According to r2SCAN, Cd2O8Zr3 in #12 (-2.4% axial strain along [001] at fixed cross-section) has a min. optical phonon freq. at Γ (imag. as negative) of 89.22 1/cm, a mean clamped-ion dielectric constant of 4.151 and a mean long-wavelength refractive index of 2.038.

At the r2SCAN level, Fe2Ge in I4/mmm shows a nearest-neighbour spacing d(Fe–Fe) of 2.54 Å and a NN Fe–Ge separation of 2.56 Å.

According to r2SCAN+rVV10, Rb2ZnU3S8 in R3m has an energy above the ground-state hull of 93 meV atom⁻¹, an E_coh of 4.84 eV atom⁻¹, a ρ of 4.50 g cm⁻³ and a DFT+SOC formation energy of -1.559 eV atom⁻¹.

According to HSE06 + spin-orbit coupling, hole transport in AlHf2Pt2Sb in #122 has a Seebeck coefficient α for a doping density of 1e+18/cm³ at 900 K of 684 μV K⁻¹, a Seebeck coefficient α for a doping density of 1e+19/cm³ at 900 K of 508 μV K⁻¹, a Seebeck coefficient α for a doping density of 1e+20/cm³ at 900 K of 312 μV K⁻¹ and a Seebeck coefficient α for a doping density of 1e+21/cm³ at 900 K of 129 μV K⁻¹.

According to r2SCAN, YbPtP in P-6m2 has an Yb 5d orbital occupancy per atom of 1.8, an Yb 4f orbital occupancy per atom of 13.6, a mean energy of the filled ytterbium 4f states measured from the Fermi level of -0.65 eV, a Pt 5d orbital occupancy per atom of 8.9, a mean energy of the filled platinum 5d states measured from the Fermi level of -3.93 eV and a P 3p orbital occupancy per atom of 3.7.

At the HSE06 level, chalcopyrite silver gallium sulfide in #122 (remark: the highest polar mode's) shows a TO phonon frequency at Γ of 360 1/cm.

According to r2SCAN, Ag2Ca6Ga in #69 has a Fermi-level DOS projected onto Ca 3d orbitals (per eV per Ca atom) of 0.47, a Fermi-level DOS projected onto Ag 4d orbitals (per eV per Ag atom) of 0.028, a Fermi-level DOS projected onto Ga 4s orbitals (per eV per Ga atom) of 0.026 and a Fermi-level DOS projected onto Ga 4p orbitals (per eV per Ga atom) of 0.57.

At the r2SCAN level, GeSi2Tb5 in #140 shows a V/N of 24.4 Å^3/atom.

At the r2SCAN level, Na3O3Sb in #217 shows an rms vibrational amplitude of sodium along a single axis at T = 298 K of 0.109 Å, an rms vibrational amplitude of antimony along a single axis at T = 298 K of 0.087 Å and an rms vibrational amplitude of oxygen along a single axis at T = 298 K of 0.102 Å.

At the r2SCAN+rVV10 level, a film of trigonal Ni2In3(0001) on tetragonal Hf5Te4(110) shows a W_sep of 1.03 J/m2, a shortest interfacial contact distance of 2.85 Å and a junction contact potential of 0.86 eV.

According to r2SCAN+rVV10, Ge7SnTe8 in #160 has a root-mean-square displacement of tin along the c axis at 298 K of 0.113 Å, an rms vibrational amplitude of tin in a direction perpendicular to c at 298 K of 0.113 Å, a root-mean-square displacement of germanium along the c axis at 298 K of 0.119 Å, an rms vibrational amplitude of germanium in a direction perpendicular to c at 298 K of 0.121 Å, a root-mean-square displacement of tellurium along the c axis at 298 K of 0.113 Å and an rms vibrational amplitude of tellurium in a direction perpendicular to c at 298 K of 0.102 Å.

According to r2SCAN+rVV10 with HSE06 band edges, Cu(111) on a Sr-terminated SrSnO3(010) (orthorhombic perovskite type) substrate has an n-type SBH of 0.613 eV.

At the r2SCAN with HSE06 band edges level, Li at the Mg position (Li_{Mg}) in Mg6O8Sn in #225 (at the allowed chemical potentials that minimize its formation energy) (remark: further charges may be stable; The perfect crystal gains by a distortion that a defect or a carrier set off in another calculation, so it is probably unstable at 0 K, and these numbers are for the undistorted form) shows a midgap formation energy of -0.03 eV.

According to r2SCAN with HSE06 band edges, K at the Ba position (K_{Ba}) in rock-salt barium oxide in #225 (remark: further charges may be stable) has a number of unpaired electrons (q = 0) of 1 and a number of unpaired electrons (q = -1) of 0.00.

According to r2SCAN + spin-orbit coupling, ZrCl in R-3m (remark: The undoped crystal's own electrons and holes change the coefficient by 10 μV/K or more up to 10²⁰ per cm³ at 300 K, up to 10²⁰ at 600 K and up to 10²¹ at 900 K, and the second set's often at heavier doping and lower temperature too. Those values, of which some even have their sign reversed, hang on the overlap, and on giving electrons and holes the same relaxation time. r2SCAN can close a real gap. HSE06 gives these bands no gap) has an undoped conductivity σ divided by scattering time τ at room temperature of 23 ×10¹⁸ per Ω m s, an undoped conductivity σ divided by scattering time τ at 600 K of 26 ×10¹⁸ per Ω m s and an undoped conductivity σ divided by scattering time τ at 900 K of 30 ×10¹⁸ per Ω m s.

At the r2SCAN level, tungsten trioxide in #5 shows a ρ of 6.76 g cm⁻³, a signed distance to the hull of all other phases (positive above) of 11 meV atom⁻¹ and an E_coh of 6.43 eV atom⁻¹. Experiment gives WO3 (P21/c) a density of 7.16 g/cm³ (crystalline, approximate) and a cohesive energy of 6.3217 eV per atom (atomisation enthalpy at 298 K).

At the r2SCAN+rVV10 level, Pt2SeS3 in C2/m shows an energy above the ground-state hull of 17 meV atom⁻¹, an E_coh of 4.46 eV atom⁻¹, a ρ of 7.56 g cm⁻³ and a DFT+SOC formation energy of -0.428 eV atom⁻¹.

According to r2SCAN, Au2Cu4Sr3 in #12 has a ħω_p (intraband, unscreened) of 5.03 eV, a lowest principal unscreened plasma frequency of 4.03 eV, a lowest plasmon excitation energy of 7.50 eV, a negative of the ratio of the real to the imaginary part of the permittivity at 633 nm of 0.41, a solar absorptance αs (opaque) of 41 % and a light transmittance τv of a 10 nm layer of 41 %.

At the HSE06 + spin-orbit coupling level, orthorhombic silicon diphosphide in #55 shows an intrinsic Seebeck coefficient at 900 K of -588 μV K⁻¹.

According to r2SCAN, Ba2O3Zn in #15 has a Fröhlich effective mass for holes of 4.3 m_0 and an electron Fröhlich mass of 0.38 m_0.

According to HSE06, Cu8S12Sn3Ti in #1 has a formation energy of -0.54 eV atom⁻¹.

At the r2SCAN level, Ag2AlInO4 in #164 shows a basal-plane hole effective mass of 1.6 m_0 and a hole eff. mass (c direction) of 4.0 m_0.

According to PBEsol+U, CsF6Fe in #166 has a min. optical phonon freq. at Γ (imag. as negative) of -53.68 1/cm.

According to r2SCAN+rVV10, a film of hexagonal NbB2(0001) on hexagonal Hf5Ge3(0001) has a W_sep of 4.80 J/m2, a shortest interfacial contact distance of 2.30 Å and a junction contact potential of 3.36 eV.